compound, symmetry, method, result
Pt2Zr2O, P4/mmm, r2SCAN, unit cell volume (Z = 1) 79.74 Å³
RuSc2FeTe6, "Pm, no. 6", r2SCAN+rVV10, cell volume V (Z = 1) 266.0 Å³
Ge3C, Pmn21, PBE, cell volume 141.6 Å³; number of formula units Z 2
Nb2RbCsO6, "Amm2, no. 38", r2SCAN+rVV10, conventional cell volume 289.2 Å³; number of formula units Z 2
Mg2Pd2Al, Immm, r2SCAN, volume of the conventional unit cell (10 atoms) 173.1 Å³
Zr2Au2In, P4/mbm, MACE-MPA-0 (machine-learned potential), cell volume (10 atoms) 210.9 Å³
Co3Ni2Al5, P4/mmm, EAM (force field), unit cell volume (10 atoms) 113.1 Å³; volume per atom 11.31 Å³
AlPd5Ti, "P4/mmm, no. 123", r2SCAN, unit cell volume (Z = 1) 107.2 Å³; volume per atom 15.31 Å³